Simulation summary

r2SCAN run on Zn6Ga2Al in C2/m finished: L* value = 92, redness (a*) = -1, colour coordinate b* = -1, CIELAB chroma = 2
r²SCAN with spin–orbit coupling run on CaLa₂PdO₆ in #14, conduction electrons finished: thermoelectric power at 300 K and a carrier density of 1e+18 cm⁻³ = -716 μV K⁻¹, thermoelectric power at 300 K and a carrier density of 1e+19 cm⁻³ = -518 μV K⁻¹, thermoelectric power at 300 K and a carrier density of 1e+20 cm⁻³ = -323 μV K⁻¹, thermoelectric power at 300 K and a carrier density of 1e+21 cm⁻³ = -147 μV K⁻¹
r2SCAN run on W5Si3-type Cr₅Si₃, dilute B_Si defect finished: solution enthalpy at the solid solubility limit = 0.52 eV, volume change of the host lattice = -8.2 Å³ per solute atom
HSE06 with spin–orbit coupling run on ZnSnSbAs in #9 finished: thermopower of the undoped material at 300 K assuming DOS-proportional scattering = -755 μV K⁻¹, thermopower of the undoped material at 600 K assuming DOS-proportional scattering = -378 μV K⁻¹, thermopower of the undoped material at 900 K assuming DOS-proportional scattering = -253 μV K⁻¹